1. Y6RuRh5 (space group Cmmm): DFT-r2SCAN spectral extent of optical hyperbolicity 0.00 eV, absorptive part ε2 of the interband dielectric function averaged from 800 to 2500 nm 35
2. Hf4RhIn (space group P4/mmm): DFT-r2SCAN EFG Vzz (Rh) -4.87 ×10²¹ V/m², Rh quadrupolar asymmetry parameter ηQ 0.00, EFG Vzz (In) -6.76 ×10²¹ V/m², In quadrupolar asymmetry parameter ηQ 0.00, absolute value of eQV_zz/h at the indium nucleus 126 MHz, highest-frequency In NQR line 21.0 MHz
3. In4GaP5 (space group I-4): OFR2 directionally averaged hole effective mass (harmonic mean) 0.154 m_0
4. K4AuCl3 (space group Pm-3m): PBEsol0 theoretical min. direct gap 5.347 eV
5. Sc4CuAl (space group Cm): DFT-r2SCAN elastic modulus c11 114 GPa, elastic modulus c12 42.5 GPa, elastic modulus c13 55.9 GPa, elastic modulus c22 105 GPa, elastic modulus c23 44.0 GPa, elastic modulus c33 129 GPa
6. GaGeAsSe (space group P63mc): r2SCAN+rVV10 ΔEf -0.36 eV/atom
7. Ta2Ni(101) (I4/mcm) deposited on CuGaS2(101) (I-42d): r2SCAN+rVV10 (remark: this method failed a lab check: work of separation) ideal work of separation 2.68 J/m²
8. TiCuZn (space group P-62m): DFT-r2SCAN avg. Bader charge (Ti) 1.27 e, avg. Bader charge (Cu) -0.89 e, avg. Bader charge (Zn) -0.38 e